Q: What does r²SCAN give for Mn-site Mg (MgMn) in tetragonal manganese palladium sulfide MnPd₅S (space group No. 123) (1 in every 4 substituted)?
A: The density of states within about 0.4 eV of the Fermi level is 0.384 states/eV per atom, the spin polarisation near the Fermi level is 9.08 %, the net spin moment of the cell is 14.97 μB and the largest spin moment on one atom is 4.414 μB.

Q: What does r²SCAN give for tetragonal intermetallic Ti₄FePd₃ (space group No. 123)?
A: The nearest neighbours (Ti–Fe) is 2.54 Å and the nearest neighbours (Ti–Pd) is 2.75 Å.